{"formula": "RbEuSe2O8", "sg": "C2/m, No. 12", "xc": "r2SCAN", "conventional cell volume (Z = 2) [Å³]": 447.1}
{"formula": "Bi8PdZnRh2", "sg": "I4/mmm, No. 139", "xc": "HSE03", "volume of the conventional unit cell (24 atoms) [Å³]": 622.0}
{"formula": "Co3Ge2Se2", "sg": "R-3m, No. 166", "xc": "PBEsol", "conventional cell volume (hexagonal axes, Z = 3) [Å³]": 299.9}
{"formula": "B2 lead selenide", "xc": "GFN1-xTB (tight binding)", "conventional cell volume [Å³]": 45.44, "number of formula units Z": 1, "volume per atom [Å³]": 22.72}
{"formula": "Rb3LaBr6", "sg": "R-3c", "xc": "r²SCAN+rVV10", "cell volume V (hexagonal axes) [Å³]": 2389, "number of atoms in the cell": 60, "volume per atom [Å³]": 39.82}
{"formula": "rock-salt HfN", "sg": "Fm-3m", "xc": "PET-OMat-S (machine-learned potential)", "cell volume (Z = 4) [Å³]": 93.18}
{"formula": "Al2ScGe", "sg": "P4/mmm, No. 123", "xc": "r2SCAN", "cell volume (Z = 1) [Å³]": 69.04}
{"formula": "wurtzite gallium phosphide", "xc": "SevenNet-l3i5+D3(BJ) (machine-learned potential)", "unit cell volume (4 atoms) [Å³]": 80.82}
{"formula": "ordered LiGaSe0.5Te1.5", "sg": "C2, No. 5", "xc": "AM05", "volume of the conventional unit cell (16 atoms) [Å³]": 451.2}
{"formula": "C24H46Cl2P2Pd", "sg": "P-1, No. 2", "xc": "r²SCAN+rVV10", "cell volume V (Z = 1) [Å³]": 618.0}
{"formula": "Cs6H5I", "sg": "C2/m, No. 12", "xc": "r²SCAN+rVV10", "cell volume V [Å³]": 865.0, "number of formula units Z": 2, "volume per atom [Å³]": 36.04}
{"formula": "TaNbMo2P4", "sg": "Amm2", "xc": "optB88-vdW", "unit cell volume [Å³]": 248.2, "number of formula units Z": 2, "volume per atom [Å³]": 15.52}
{"formula": "Mo9TiHf2", "sg": "Immm, No. 71", "xc": "PET-MAD-S 1.6 (machine-learned potential)", "volume of the conventional unit cell (24 atoms) [Å³]": 396.6}
{"formula": "BiAlO4", "sg": "Cmmm, No. 65", "xc": "r2SCAN", "unit cell volume [Å³]": 133.9, "number of formula units Z": 2}
{"formula": "NbSiSe", "sg": "P4/nmm, No. 129", "xc": "rev-vdW-DF2", "cell volume V (Z = 2) [Å³]": 110.1, "volume per atom [Å³]": 18.34}
{"formula": "NbTiCa2O6", "sg": "P4/mmm, No. 123", "xc": "LDA", "volume of the unit cell (Z = 1) [Å³]": 117.4}
{"formula": "ordered In0.5Al0.5P", "sg": "P-4m2, No. 115", "xc": "PBE", "cell volume V (4 atoms) [Å³]": 93.69, "volume per atom [Å³]": 23.42}
{"formula": "GaRu2V", "sg": "Fm-3m, No. 225", "xc": "r²SCAN+SOC", "cell volume V [Å³]": 213.2, "number of formula units Z": 4}
{"formula": "SrCa3Au4", "sg": "P3m1", "xc": "PET-OMAD-S (machine-learned potential)", "unit cell volume [Å³]": 230.7, "number of atoms in the cell": 8, "volume per atom [Å³]": 28.83}
{"formula": "CuPt2Mo", "sg": "I4/mmm, No. 139", "xc": "r2SCAN", "unit cell volume [Å³]": 115.0, "number of formula units Z": 2}
{"formula": "potassium bromide", "sg": "P63/mmc, No. 194", "xc": "PBEsol", "unit cell volume (4 atoms) [Å³]": 172.5}
{"formula": "H2TaNbO6", "sg": "R-3", "xc": "PBEsol", "cell volume V (hexagonal axes) [Å³]": 266.2, "number of formula units Z": 3}
{"formula": "PdTa", "sg": "P4/nmm, No. 129", "xc": "EAM (force field)", "remark": "doubtful: it relaxed to a cell whose proportions differ from the given one's by over 8%", "unit cell volume [Å³]": 68.58, "number of atoms in the cell": 4}
{"formula": "Mg2BaAs2", "sg": "I4/mmm, No. 139", "xc": "r2SCAN", "unit cell volume (10 atoms) [Å³]": 258.8}